Calculated properties

At the r2SCAN meta-GGA level, CuAuSe3S in P21/m shows a volume of the conventional unit cell (Z = 2) of 262.7 Å³. At the r²SCAN+rVV10 level, Ta3WMo2 in P4/mmm shows a volume of the conventional unit cell (6 atoms) of 99.32 Å³ and a volume per atom of 16.55 Å³. According to DFT (PBEsol), the Zn-Sn-Bi compound ZnSnBi2 in R3m has a volume of the conventional unit cell (hexagonal axes) of 405.2 Å³ and a number of atoms in the cell of 12. At the MACE-MPA-0 (machine-learned potential) level, gadolinium oxide (Gd2O3) in R-3c shows a volume of the conventional unit cell (hexagonal axes) of 467.0 Å³, a number of formula units Z of 6 and a volume per atom of 15.57 Å³. According to DFT (PBE), Li4Ca4SbPAs2 in Fmm2 has a volume of the conventional unit cell of 1082 Å³ and a number of atoms in the cell of 48. At the PET-OMat-S (machine-learned potential) level, the Ti-Ta-Zn compound Ti2Ta2Zn in Fmmm shows a volume of the conventional unit cell of 343.8 Å³, a number of atoms in the cell of 20 and a volume per atom of 17.19 Å³. According to r²SCAN0, Li2SiF6 in P-31m has a volume of the conventional unit cell (9 atoms) of 79.29 Å³. At the r2SCAN meta-GGA level, Hf3GeO8 in P1 shows a volume of the conventional unit cell of 133.2 Å³, a number of atoms in the cell of 12 and a volume per atom of 11.10 Å³.